Rh-Ir-Ga compound Rh4IrGa5 [P4/mmm, no. 123] by r2SCAN -> 450 nm reflectance 47 %, 550 nm reflectance 46 %, 633 nm reflectance 44 %, 650 nm reflectance 44 %